LDA gives ZnPb2S2Se [C2] a unit-cell volume (12 atoms) of 281.5 Å³.
LDA predicts that monteponite (CdO) has a unit-cell volume of 101.0 Å³ and a number of formula units Z of 4.
PBEsol predicts that KInF3 [R-3] has a unit-cell volume (hexagonal axes, Z = 6) of 550.9 Å³.
PBEsol gives TiRuPdGa [I-4m2] a unit-cell volume (8 atoms) of 112.8 Å³.
r²SCAN predicts that MgNi5As2 [Immm] has a unit-cell volume of 210.6 Å³, a number of formula units Z of 2 and a volume per atom of 13.16 Å³.
r²SCAN gives Pt3Te8 [P-3m1] a unit-cell volume (Z = 1) of 296.7 Å³.
r²SCAN+rVV10 predicts that InGa2Cl7 [Pna21] has a unit-cell volume (Z = 4) of 1084 Å³.
EAM (force field) predicts that Mo5Al3 [I4/mcm] has a unit-cell volume of 510.0 Å³ and a number of formula units Z of 4.
HSE12s predicts that Fe2Ni2Al [R-3m] (remark: doubtful) has a unit-cell volume (hexagonal axes) of 186.1 Å³, a number of atoms in the cell of 15 and a volume per atom of 12.41 Å³.
r²SCAN+D4 gives Na3LiO4 [Amm2] (remark: doubtful: it relaxed to a cell whose proportions differ from the given one's by over 8%) a unit-cell volume (16 atoms) of 209.8 Å³.
LDA gives Y3CdGaS7 [P63] a unit-cell volume of 476.1 Å³ and a number of formula units Z of 2.
WC predicts that NaCuNb2O6 [R3] has a unit-cell volume (hexagonal axes, Z = 3) of 342.3 Å³.
CHGNet 0.3.0 (machine-learned potential) gives wurtzite MnN a unit-cell volume of 39.67 Å³ and a number of formula units Z of 2.
r²SCAN gives Ti7Rh [Immm] a unit-cell volume (Z = 2) of 264.2 Å³.
r²SCAN predicts that Sc2InHf2N3 [P63/mmc] has a unit-cell volume of 227.2 Å³ and a number of formula units Z of 2.
PBEsol gives Mg2ScIn [P4/mmm] a unit-cell volume (Z = 1) of 86.00 Å³.
MACE-MPA-0 (machine-learned potential) predicts that InNbCu4 [F-43m] has a unit-cell volume (24 atoms) of 342.5 Å³ and a volume per atom of 14.27 Å³.
r²SCAN gives LaCeN2 [R-3m] a unit-cell volume (hexagonal axes, 24 atoms) of 417.6 Å³.
MACE-MPA-0 (machine-learned potential) gives Fe2P-type Pt2Ge a unit-cell volume (Z = 3) of 141.5 Å³.
PBE predicts that Pb2ZrTiO6 [P4mm] has a unit-cell volume (10 atoms) of 142.6 Å³.
PBEsol gives Zr2WVO8 [Cmmm] a unit-cell volume of 283.6 Å³ and a number of atoms in the cell of 24.
r²SCAN+rVV10 predicts that TiSnSe4 [P-3m1] has a unit-cell volume of 146.2 Å³ and a number of atoms in the cell of 6.
PBEsol predicts that Zr4Ti2TaBi [Amm2] has a unit-cell volume (16 atoms) of 326.3 Å³.
MACE-MPA-0+D3(BJ) (machine-learned potential) predicts that ScGa2N3 [Imm2] has a unit-cell volume of 147.2 Å³ and a number of formula units Z of 2.
TPSS gives rock-salt GaN a unit-cell volume of 76.86 Å³ and a number of atoms in the cell of 8.
PBE0 gives Hg3AsS4Br [P63mc] a unit-cell volume (18 atoms) of 489.1 Å³ and a volume per atom of 27.17 Å³.
PBEsol predicts that K2CdSnS4 [I-4] has a unit-cell volume (Z = 2) of 450.8 Å³.
PBEsol predicts that Mo2Ga2C [P63/mmc] has a unit-cell volume (Z = 2) of 142.0 Å³.
mBEEF gives CdRh2Al [Fm-3m] a unit-cell volume (16 atoms) of 234.2 Å³ and a volume per atom of 14.64 Å³.
PET-OMAD-S (machine-learned potential) predicts that Cu2SnSeS2 [Cc] has a unit-cell volume of 493.2 Å³, a number of atoms in the cell of 24 and a volume per atom of 20.55 Å³.
SevenNet-0 (machine-learned potential) predicts that ScRhIr2 [P4/mmm] has a unit-cell volume (4 atoms) of 61.34 Å³.
PBEsol gives Rb2KNaPb4Sb4 [Cm] a unit-cell volume of 891.7 Å³ and a number of formula units Z of 2.